{"compound": "LaMgPd", "space_group": "#189", "method": "DFT (r2SCAN)", "zero point swelling [% of volume]": 0.39, "volume at 300 K [Å³/atom]": 24.39, "density at 300 K [g/cm³]": 6.12, "static bulk modulus [GPa]": 62, "bulk modulus at 0 K [GPa]": 61, "bulk modulus at 300 K [GPa]": 59}